Simulation summary

With r2SCAN+rVV10, we obtain for 2H-MoTe2 (space group P6_3/mmc, #194) (600 K) a median phonon MFP for thermal transport of 47 nm, a median speed of heat-carrying phonons of 2.2 km s⁻¹ and a thermal-conductivity-weighted median phonon lifetime of 17 ps.
With r2SCAN+U, we obtain for Ca2Ni3O8 (space group C2/m, #12) (300 K) a median phonon MFP for thermal transport of 72 nm, a median speed of heat-carrying phonons of 3.9 km s⁻¹ and a thermal-conductivity-weighted median phonon lifetime of 16 ps.
With r2SCAN+rVV10, we obtain for ordered InSb0.125As0.875 (space group F-43m, #216) (600 K) a median phonon MFP for thermal transport of 150 nm, a median speed of heat-carrying phonons of 2.2 km s⁻¹ and a thermal-conductivity-weighted median phonon lifetime of 82 ps.
Calculations on ZnMnSnO4 (space group P4122) (at 300 K) with r2SCAN+U yield a median phonon MFP for thermal transport of 110 nm, a median speed of heat-carrying phonons of 3.1 km s⁻¹ and a thermal-conductivity-weighted median phonon lifetime of 27 ps.